Calculated properties

## Ag8Zn4Sc3MoF28 (Pm)
DFT (r2SCAN) results
unit-cell volume: 611.6 Å³
number of formula units Z: 1

## orthorhombic Eu(OH)Br2 (Pmmn, no. 59)
DFT (r2SCAN) results
unit-cell volume: 217.5 Å³
number of formula units Z: 2

## rocksalt InTe
MACE-MPA-0 (machine-learned potential) results
unit-cell volume (Z = 4): 249.6 Å³

## rhombohedral BaCuF6 (R-3m, no. 166)
DFT (PBEsol) results
unit-cell volume (hexagonal axes, 24 atoms): 328.1 Å³

## cubic CsRaPt4 (F-43m, no. 216)
r2SCAN+rVV10 results
unit-cell volume (24 atoms): 518.9 Å³
volume per atom: 21.62 Å³

## hexagonal TaCrN2 (P-6m2, no. 187)
DFT (PBEsol) results
unit-cell volume (4 atoms): 37.70 Å³

## tetragonal Cu2Sn (P4/nmm, no. 129)
DFT (r2SCAN) results
unit-cell volume: 94.14 Å³
number of atoms in the cell: 6
volume per atom: 15.69 Å³

## orthorhombic HfPdNiCu (Pmmm, no. 47)
PET-OMat-S (machine-learned potential) results
unit-cell volume: 58.36 Å³
number of atoms in the cell: 4

## hexagonal CaLaNi2Sb2 (P6_3/mmc, no. 194)
DFT (r2SCAN) results
unit-cell volume (12 atoms): 279.5 Å³

## orthorhombic Cu9SnRh2 (Immm, no. 71)
DFT (PBEsol) results
unit-cell volume (24 atoms): 301.2 Å³
volume per atom: 12.55 Å³

## orthorhombic ordered Cd0.25Zn0.5Hg0.25Se0.5Te0.5 (Cmm2, no. 35)
SevenNet-0+D3(BJ) (machine-learned potential) results
unit-cell volume (16 atoms): 456.9 Å³

## orthorhombic Y2Ag2Te (Amm2, no. 38)
r2SCAN-L results
unit-cell volume: 265.4 Å³
number of formula units Z: 2

## monoclinic Be3Zn3SiGe5As12 (C2, no. 5)
DFT (r2SCAN) results
unit-cell volume (48 atoms): 1009 Å³

## monoclinic V5WO15 (Cm, no. 8)
SCAN results
unit-cell volume (Z = 2): 532.6 Å³

## TiNbCN (P3m1)
DFT (r2SCAN) results
unit-cell volume: 41.75 Å³
number of atoms in the cell: 4

## monoclinic Hf2NbVN4 (Cm, no. 8)
hybrid DFT (HSE06) results
unit-cell volume: 173.0 Å³
number of formula units Z: 2

## orthorhombic LiBeF3 (Pnma, no. 62)
DFT (r2SCAN) results
unit-cell volume (20 atoms): 151.2 Å³

## tetragonal Nb3B2 (P4/mbm, no. 127)
r2SCAN+D3(BJ)+SOC results
unit-cell volume: 125.2 Å³
number of atoms in the cell: 10
volume per atom: 12.52 Å³

## tetragonal ordered Cs0.5K0.5Cl0.5I0.5 (P4/mmm, no. 123)
DFT (r2SCAN) results
unit-cell volume: 189.2 Å³
number of atoms in the cell: 4